When rhombohedral Ni₃TiSn₂P₆O₂₄ (space group R3, #146) is calculated with r2SCAN+U, the magnetisation is 0.054 T.

When trigonal GaMnVC (space group P-3m1, #164) is calculated with DFT (r2SCAN), the magnetisation is 0.61 T and the spin polarisation at Fermi level is -36 %.